Compound, Symmetry, System, Theory, Remark, Result
ordered Cs0.5Rb0.5H, P4/mmm, -, GGA-PBEsol, doubtful, coefficient of linear expansion at 300 K averaged over the three principal axes 39.50 10⁻⁶/K; heat-capacity-weighted average of the mode Grüneisen parameters at 300 K 1.143; isobaric heat capacity at 300 K 41.68 J/(mol K); S at 298.15 K 69.06 J/(mol K)
MoAl12, Im-3, -, "PBEsol, quasi-harmonic to first order, at constant pressure, with the electrons' part, if any", -, Cp at 300 K (PBEsol) 300 J/(mol K)
ZrV2H3, R-3m, element: H, "r2SCAN, harmonic, at constant volume", -, harmonic vibrational heat capacity at 298 K calculated with r2SCAN 74.4 J/(mol K)
shandite-type Ni3Tl2S2, -, -, "PET-OMat, quasi-harmonic to first order, at constant pressure (on a structure that the potential relaxed and DFT didn't)", -, Cp at 300 K (MLIP) 169.4 J/(mol K)